First-principles data

With r2SCAN+rVV10, we obtain for HfTeS (P2/m) a unit cell volume (Z = 10) of 809.1 Å³ and a volume per atom of 26.97 Å³.

Calculations on Ti2Sn2SSe7 (P3m1) with rev-vdW-DF2 yield a unit-cell volume (12 atoms) of 275.4 Å³ and a volume per atom of 22.95 Å³.

Calculations on IrTh (Cmcm) with r2SCAN yield a unit cell volume of 187.6 Å³, a number of formula units Z of 4 and a volume per atom of 23.45 Å³.

With Stillinger-Weber (force field), we obtain for Hg4SeTe3 (Fmm2) a cell volume of 1032 Å³, a number of formula units Z of 4 and a volume per atom of 32.23 Å³.